Computed values

With r2SCAN meta-GGA, we obtain for Pr5Ta2O12 [C2/m] an electron density-of-states effective mass of 8.7 mₑ, an effective density of states in the conduction band at room temperature of 6.4e+20 cm^-3, a spacing of the two lowest conduction bands in the spin channel of the CBM of 0.42 eV, a hole effective mass of 5.9 mₑ, a hole DOS mass m_dh of 9.2 mₑ and an effective density of states in the valence band at room temperature of 7e+20 cm^-3.
With r2SCAN with HSE06's shift, we obtain for amorphous Se-Te-Ge (40 at.% Te and 7 at.% Ge, balance Se) a n (λ = 1550 nm) of 3.554.
Calculations on a (101) slab of AgIn2AsSe2 [I-4m2] (outermost layer As, subsurface In and, on the other side, outermost layer Ag, subsurface Se) with r2SCAN+rVV10 yield an average surface formation energy of 0.62 J/m² and a mean tensile surface stress τ (in-plane average) of 0.4 N/m.
With HSE06 hybrid DFT, we obtain for nickel in an interstitial position (Ni(i)) in amorphous InGaZnO4 (arithmetic mean over sites) (remark: this method missed its lab check; a learned potential made the glass; often inside a band) an E_t − E_V, vertical transition +2 → +3 of -0.57 eV and an E_CBM − ε_vert(+2→+3) of 3.22 eV.
Calculations on PdSc2NpO8 [Cmmm] with r2SCAN meta-GGA yield an E_above_hull of 62 meV/atom, a cohesive energy per atom of 5.96 eV atom⁻¹, a density of 6.34 g/cc and a SOC-corrected formation energy of -2.717 eV atom⁻¹.
With r2SCAN+rVV10, we obtain for C12H8N4O [Fdd2] a volume per atom of 10.4 Å3/atom.
Calculations on RhSnIrO6 [P42nm] with HSE06 hybrid DFT yield a calculated minimum direct energy gap of 0.89 eV.
Calculations on γ-Ti3O5 [C2/c] with r2SCAN+U yield a magnetic moment per atom of 0.25 μB/atom.
With r2SCAN+rVV10 with HSE06 band edges, we obtain for arsenic at the tellurium position (AsTe) in Ga2Te5 [I4/m] (8h site at (0.19, 0.33, 0), under the most favorable growth conditions for the defect) a formation energy in the 0 charge state with the Fermi level at the valence band maximum of 1.20 eV and a formation energy in the -1 charge state with the Fermi level at the valence band maximum of 1.21 eV.
Calculations on LaCeSi [I4/mmm] with r2SCAN meta-GGA yield a plasma energy ħω_p of 2.24 eV, a root-mean-square Fermi velocity of 2.19 ×10⁵ m/s, a product of resistivity and mean free path of 24.6 ×10⁻¹⁶ Ω m², a min. plasma freq. of 1.77 eV, a maximum plasma energy ħω_p of 2.44 eV and an electrical resistivity times electron mean free path (ρ·λ) for transport along the best axis of 21.8 ×10⁻¹⁶ Ω m².
Calculations on Pt2RhGe [P4/mmm] with r2SCAN meta-GGA yield a Pt 5d orbital occupancy per atom of 8.9, a mean energy of the filled platinum 5d states measured from the Fermi level of -3.83 eV, a Rh 4d orbital occupancy per atom of 8.3, a mean energy of the filled rhodium 4d states measured from the Fermi level of -2.64 eV, a Ge 4s orbital occupancy per atom of 1.5 and a mean energy of the filled germanium 4s states measured from the Fermi level of -9.05 eV.
Calculations on a (010) slab of Ni2PtB [Pnma] with r2SCAN meta-GGA (remark: on (010), next to Ni) yield a r2SCAN dissociative adsorption energy of H2O (adjacent fragments) of -1.21 eV.
With r2SCAN meta-GGA, we obtain for Zr2FeH5 [P4/ncc] a DOS at the Fermi level of 0.20 per eV per atom.
Calculations on SrZrPd2 [P4/mmm] (-1.5% (001) biaxial strain, out-of-plane dimension fixed) with rev-vdW-DF2 yield a lowest ω_opt(Γ) (< 0 if imaginary) of 72.03 cm^-1.
Calculations on a (100) slab of Co2AgCu [I4/mmm] (3.6 Å thick layer) with r2SCAN meta-GGA yield an electronic DOS in a window of about ±0.2 eV centered on the Fermi energy of 0.536 states/eV per atom and a highest spin moment of any atom of 2.109 μ_B.
Calculations on Mg on Al's site in YAB (YAl3(BO3)4) [R32] with r2SCAN with HSE06 band edges (remark: further charges may be stable) yield an emission FWHM at room temperature for electron capture in charge state 0 of 0.90 eV.
Calculations on Sr2Pt6SiP [R-3m] with r2SCAN meta-GGA yield an ε″ (interband, 0.5 eV) of 59, an ε″ (interband, 0.75 eV) of 46, an ε″ (interband, 1 eV) of 22, an ε″ (interband, 1.25 eV) of 12, an ε″ (interband, 1.5 eV) of 14 and an ε″ (interband, 2 eV) of 17.
With r2SCAN+rVV10, we obtain for C7H4NO4Rh [P21/c] an E_above_hull of 318 meV/atom, a cohesive energy per atom of 5.35 eV atom⁻¹ and a density of 2.33 g/cc.
Calculations on ZrNbFe4Sn2 [P4/mmm] (double counting: fixed, bands: r2scan, kelvin: 600) with r2SCAN+DMFT at 600 K with a fixed double counting, paramagnetic yield a charge gap of the paramagnetic DMFT solution of 0.0 eV, a largest screened local moment along one axis from paramagnetic DMFT of 0.56 μ_B and a maximum DMFT instantaneous local moment √⟨m_z²⟩ of 1.74 μ_B.
With r2SCAN meta-GGA, we obtain for LaPdSb [P63mc] a volume per atom of 25.5 Å3/atom.
Calculations on SrSnTe3 [Pnma] with HSE06 hybrid DFT yield a calculated E_g of 0.00 eV.
With r2SCAN meta-GGA, we obtain for a (110) slab of Hf3Cu [P4/mmm] (4.4 Å thick layer) an electronic DOS in a window of about ±0.2 eV centered on the Fermi energy of 0.862 states/eV per atom.
Calculations on Sr2MgBi2 [Cmc21] with r2SCAN+rVV10 yield an E_above_hull of 0.0 meV/atom, a cohesive energy per atom of 3.13 eV atom⁻¹, a density of 5.82 g/cc and a SOC-corrected formation energy of -0.945 eV atom⁻¹.
Calculations on In3Ga2AsP4 [R3m] with HSE06 hybrid DFT yield a calculated direct gap E_g,dir of 0.934 eV.